Simulation summary

r2SCAN gives orthorhombic Pr2Ni2Sn (Immm) an average Bader volume of Pr of 21.6 Å^3, an average Bader volume of Ni of 18.7 Å^3 and an average Bader volume of Sn of 28.2 Å^3. r2SCAN+rVV10 predicts that rhombohedral Sr2Al2Br (R-3m) has an average Bader volume of Sr of 21.8 Å^3, an average Bader volume of Al of 31.6 Å^3 and an average Bader volume of Br of 42.5 Å^3. r2SCAN gives monoclinic VCuZn3 (C2/m) an average Bader volume of V of 12.0 Å^3, an average Bader volume of Cu of 13.7 Å^3 and an average Bader volume of Zn of 13.9 Å^3. r2SCAN predicts that orthorhombic La2RhIrAl4 (Amm2) has an average Bader volume of La of 23.1 Å^3, an average Bader volume of Rh of 32.2 Å^3, an average Bader volume of Ir of 36.2 Å^3 and an average Bader volume of Al of 13.0 Å^3. r2SCAN+U predicts that tetragonal NiRh2O4 has an average Bader volume of Ni of 11.6 Å^3, an average Bader volume of Rh of 11.5 Å^3 and an average Bader volume of O of 10.7 Å^3. r2SCAN+U predicts that monoclinic Cs2UI5Br (Cm) has an average Bader volume of Cs of 43.4 Å^3, an average Bader volume of U of 21.4 Å^3, an average Bader volume of I of 54.5 Å^3 and an average Bader volume of Br of 44.8 Å^3. r2SCAN+U gives monoclinic MnNbO3F (P21/m) an average Bader volume of Mn of 10.6 Å^3, an average Bader volume of Nb of 9.5 Å^3, an average Bader volume of O of 14.5 Å^3 and an average Bader volume of F of 13.6 Å^3. r2SCAN predicts that tetragonal Hf2ZrPt9 (P4/mmm) has an average Bader volume of Hf of 11.4 Å^3, an average Bader volume of Zr of 11.4 Å^3 and an average Bader volume of Pt of 17.7 Å^3. r2SCAN+rVV10 predicts that tetragonal Ba2SeF2 (I4/mmm) has an average Bader volume of Ba of 24.9 Å^3, an average Bader volume of Se of 40.5 Å^3 and an average Bader volume of F of 14.8 Å^3. r2SCAN predicts that orthorhombic CsSnPO4 (Pnma) has an average Bader volume of Cs of 38.0 Å^3, an average Bader volume of Sn of 25.2 Å^3, an average Bader volume of P of 2.8 Å^3 and an average Bader volume of O of 17.2 Å^3. r2SCAN+rVV10 gives trigonal Sc3SeI4Br3 (P3m1) an average Bader volume of Sc of 10.9 Å^3, an average Bader volume of Se of 36.7 Å^3, an average Bader volume of I of 44.4 Å^3 and an average Bader volume of Br of 38.0 Å^3. r2SCAN predicts that KNa4Ag3F12 (Im-3) has an average Bader volume of K of 19.7 Å^3, an average Bader volume of Na of 7.6 Å^3, an average Bader volume of Ag of 16.4 Å^3 and an average Bader volume of F of 15.0 Å^3.